Computed values

We ran Stillinger-Weber (force field) on CdS (R3m, no. 160) and found that its volume of the unit cell (hexagonal axes) is 894.0 Å³ and its number of atoms in the cell is 36.
When ZrC (P6₃/mmc, no. 194) is calculated with r²SCAN, the unit-cell volume is 104.6 Å³ and the number of atoms in the cell is 8.
We ran HSE on CaZnOTe (P6₃mc, no. 186) and found that its cell volume V (Z = 2) is 172.9 Å³.
We ran r²SCAN on La₄Th (R3̄m, no. 166) and found that its unit cell volume (hexagonal axes, Z = 3) is 535.9 Å³ and its volume per atom is 35.73 Å³.